Simulation summary

DFT-r2SCAN gives barium dititanate (BaTi2O5) (C2, No. 5) a self-trapped electron level depth of 0.89 eV, a self-trapping energy EST for electrons of 0.25 eV and a Ti-centered electron polaron level depth of 0.89 eV.
DFT-r2SCAN gives the radium chromium oxide RaCrO4 (I4_1/a, No. 88) a self-trapped electron level depth of 1.84 eV and a self-trapping energy EST for electrons of 0.83 eV.